First-principles data

Crystal, Space group, Functional, Result
monoclinic PbSi5C2Ge4, Cm, PET-OMat-S (machine-learned potential), unit cell volume (24 atoms) 456.4 Å³
rhombohedral Zn2ScGa3O8, R-3m, SevenNet-0 (machine-learned potential), "volume of the unit cell (hexagonal axes, 42 atoms) 469.7 Å³"
EuAg2SnSe4, I222, r2SCAN+rVV10, unit cell volume 414.7 Å³; number of atoms in the cell 16; volume per atom 25.92 Å³
monoclinic HfZrTiS4Se2, Cm, rev-vdW-DF2, unit cell volume (18 atoms) 397.1 Å³
trigonal ZrWVC3, P3m1, GGA-PBEsol, cell volume (Z = 1) 62.95 Å³
orthorhombic Ta2MoS8, Cmmm, vdW-DF-cx, unit cell volume (Z = 2) 551.7 Å³
KTi6Nb3Pb3Sn2, C2/m, r2SCAN+rVV10, volume of the unit cell 1300 Å³; number of atoms in the cell 60
tetragonal Al2PAs, P-4m2, r2SCAN meta-GGA, unit-cell volume 86.71 Å³; number of formula units Z 1
trigonal MgGa2Br8, P-3m1, r2SCAN+rVV10, unit cell volume 317.7 Å³; number of atoms in the cell 11; volume per atom 28.88 Å³
ilmenite NaBiO3, R-3, r2SCAN meta-GGA, unit-cell volume (hexagonal axes) 429.9 Å³; number of formula units Z 6
MgC2, P42/mnm, GGA-PBE, cell volume 77.70 Å³; number of formula units Z 2
Sc2Ni2Be, C2/c, r2SCAN meta-GGA, cell volume V 292.8 Å³; number of formula units Z 4